Computed values

DFT (r2SCAN) gives RaMoN3 (C2/m) a mean Bader charge (Ra) of 1.56 e, a mean Bader charge (Mo) of 2.19 e and a mean Bader charge (N) of -1.25 e.
DFT (r2SCAN) predicts that K4BaGe3O9 (C2) has a mean Bader charge (K) of 0.86 e, a mean Bader charge (Ba) of 1.61 e, a mean Bader charge (Ge) of 2.40 e and a mean Bader charge (O) of -1.36 e.
DFT (r2SCAN) predicts that HfZrCo2 intermetallic (P4/mmm) has a mean Bader charge (Hf) of 1.36 e, a mean Bader charge (Zr) of 1.37 e and a mean Bader charge (Co) of -1.36 e.
r²SCAN+U predicts that perovskite RbMnF3 (Pm-3m) has a mean Bader charge (Rb) of 0.90 e, a mean Bader charge (Mn) of 1.64 e and a mean Bader charge (F) of -0.85 e.
DFT (r2SCAN) predicts that the yttrium iridium gallium boride YIr2GaB (Cmcm) has a mean Bader charge (Y) of 1.87 e, a mean Bader charge (Ir) of -1.26 e, a mean Bader charge (Ga) of 0.42 e and a mean Bader charge (B) of 0.23 e.
r²SCAN+rVV10 predicts that C8H20ClCrNO3 (C2) has a mean Bader charge (N) of -1.00 e, a mean Bader charge (H) of 0.05 e, a mean Bader charge (Cr) of 2.08 e, a mean Bader charge (C) of 0.11 e, a mean Bader charge (O) of -0.81 e and a mean Bader charge (Cl) of -0.55 e.
DFT (r2SCAN) gives the ytterbium manganese sulfide Yb2MnS4 (Fd-3m) a mean Bader charge (Yb) of 1.85 e, a mean Bader charge (Mn) of 1.31 e and a mean Bader charge (S) of -1.25 e.
DFT (r2SCAN) gives Cs3Tm(PO4)2 (P-3m1) a mean Bader charge (Cs) of 0.87 e, a mean Bader charge (Tm) of 2.32 e, a mean Bader charge (P) of 3.86 e and a mean Bader charge (O) of -1.58 e.